First-principles data

PBEsol, harmonic, at constant volume run on NdAu₂Si₂ (I4/mmm, #139) finished: harmonic Cv(298 K) from PBEsol = 116.0 J/(mol K)
PBEsol, harmonic, at constant volume run on KTb₂CuS₄ (Cmcm, #63) finished: harmonic Cv(298 K) from PBEsol = 185.6 J/(mol K)
PBEsol, harmonic, at constant volume run on KRe₃O₂N₄ (Amm2, #38), element: K finished: harmonic Cv(298 K) from PBEsol = 174 J/(mol K)
PBEsol, harmonic, at constant volume run on SrIn₂Ga₂ (I4/mmm, #139), element: Sr finished: harmonic Cv(298 K) from PBEsol = 121.5 J/(mol K)
PBEsol, harmonic, at constant volume run on Mg₂NiPdSb₂ (P4̄m2, #115) finished: harmonic Cv(298 K) from PBEsol = 141.0 J/(mol K)
PBEsol, harmonic, at constant volume run on MgGa₂ (P6₃/mmc, #194), at: M finished: harmonic Cv(298 K) from PBEsol = 71.4 J/(mol K)
PBEsol, harmonic, at constant volume run on Lu₂ZrO₄(SeO₄) (I4̄, #82) finished: harmonic Cv(298 K) from PBEsol = 227 J/(mol K)
PBEsol, harmonic, at constant volume run on TiIr₂Zn (Fm3̄m, #225), element: Zn finished: harmonic Cv(298 K) from PBEsol = 92.8 J/(mol K)
PBEsol, harmonic, at constant volume run on BaMg4GeSb2 (P4/mmm), element: Ba finished: harmonic Cv(298 K) from PBEsol = 188.8 J/(mol K)
PBEsol, harmonic, at constant volume run on NaBeAs (P6₃/mmc, #194), element: Na finished: harmonic Cv(298 K) from PBEsol = 63.6 J/(mol K)
PBEsol, harmonic, at constant volume run on LiLaSbAs (P4/nmm) finished: harmonic Cv(298 K) from PBEsol = 92.4 J/(mol K)
PBEsol, harmonic, at constant volume run on CsPaO3 (Pm-3m) finished: harmonic Cv(298 K) from PBEsol = 110.0 J/(mol K)
PBEsol, harmonic, at constant volume run on C15 MgZn₂ finished: harmonic Cv(298 K) from PBEsol = 71.1 J/(mol K) [experimental value: MgZn2 (P63/mmc): heat capacity = 74.6 J/(mol K) (298 K)]